When Li2O2 in C2/m, no. 12 is calculated with DFT (r2SCAN), the unit cell volume (Z = 2) is 70.24 Å³.